We ran DFT-HSE06 on MnLi₂Br₆ in P-31m and found that its calculated electronic band gap is 1.21 eV.